First-principles data

## beta-MnS (space group F-43m)
MS2 results
zone-center transverse-optic mode frequency ω_TO: 294 cm^-1

## rock-salt EuTe (space group Fm-3m)
HSEsol results
zone-center transverse-optic mode frequency ω_TO: 107 cm^-1
experiment: zone-centre TO phonon = 102.3 cm⁻¹ (IR measurements)

## rutile ZnF2 (space group P42/mnm)
PBE+D3 results
remark: the highest polar mode's
zone-center transverse-optic mode frequency ω_TO: 364 cm^-1